Sn3ZrO8 in P2 | DD-r²SCANH with spin-orbit coupling | smallest vertical gap relative to the band gap Eg, both from DD-r2SCANH 0.05 eV
La3BiSe6 in Cmc21 | DD-r²SCANH with spin-orbit coupling | smallest vertical gap relative to the band gap Eg, both from DD-r2SCANH 0.03 eV
AlZnSiN3 in Cm | DD-r²SCANH with spin-orbit coupling | smallest vertical gap relative to the band gap Eg, both from DD-r2SCANH 0.07 eV
ordered InSb0.25P0.75 in P-43m | DD-r²SCANH with spin-orbit coupling | smallest vertical gap relative to the band gap Eg, both from DD-r2SCANH 0.00 eV
CeBa6O8 in Fm-3m | DD-r²SCANH with spin-orbit coupling | smallest vertical gap relative to the band gap Eg, both from DD-r2SCANH 0.03 eV
Ti2Sc2O7 in C2/m | DD-r²SCANH | smallest vertical gap relative to the band gap Eg, both from DD-r2SCANH 0.13 eV
Mg2PbO4 in Imma | DD-r²SCANH with spin-orbit coupling | smallest vertical gap relative to the band gap Eg, both from DD-r2SCANH 0.00 eV
SrGeO3 (strontium germanate) in Pm-3m | DD-r²SCANH with spin-orbit coupling | smallest vertical gap relative to the band gap Eg, both from DD-r2SCANH 0.69 eV
ScF3 (scandium trifluoride) in P-62c | DD-r²SCANH | smallest vertical gap relative to the band gap Eg, both from DD-r2SCANH 0.07 eV
Bi2BaO4 in C2/m | DD-r²SCANH with spin-orbit coupling | smallest vertical gap relative to the band gap Eg, both from DD-r2SCANH 0.11 eV